First-principles data

Within PET-OMat-S (machine-learned potential), O8TiVW2 in #71 (remark: not the ground state; doubtful: it relaxed to a cell whose proportions differ from the given one's by over 8%) is found to have a cell volume (24 atoms) of 276.1 Å³ and a volume per atom of 11.50 Å³.
Within PBE+D4, zinc blende aluminium arsenide is found to have a unit cell volume (Z = 4) of 182.5 Å³.
Ba7FeO36Ti20 in #8 was studied in r2SCAN+U, where its cell volume V (Z = 2) equals 1595 Å³ and its volume per atom equals 12.46 Å³.
CNNb2V2 in #156 was studied in r2SCAN, where its unit cell volume (6 atoms) equals 73.84 Å³ and its volume per atom equals 12.31 Å³.
Within PBEsol, Ga5N4P in #119 is found to have a conventional cell volume (20 atoms) of 256.8 Å³.
Within r2SCAN+rVV10, RbTlSnS2 in C2/m is found to have a conventional cell volume of 627.8 Å³, a number of formula units Z of 4 and a volume per atom of 31.39 Å³.
Within PET-MAD-S 1.6 (machine-learned potential), In4BP3Sb2 in R3m is found to have a cell volume V (hexagonal axes) of 789.3 Å³, a number of formula units Z of 3 and a volume per atom of 26.31 Å³.
SrAl2Te4 in P4/nbm was studied in PET-OMat-S (machine-learned potential), where its volume of the unit cell (Z = 2) equals 479.0 Å³.
CuLa in #166 was studied in r2SCAN, where its unit cell volume (hexagonal axes, Z = 6) equals 314.2 Å³.
Within r2SCAN, rubidium orthovanadate in #121 is found to have a unit cell volume (Z = 2) of 336.3 Å³.
Within rVV10, germyl chloride in #36 is found to have a cell volume of 297.8 Å³ and a number of atoms in the cell of 20.
B2CrMo2 in #127 was studied in r2SCAN, where its cell volume (10 atoms) equals 105.8 Å³.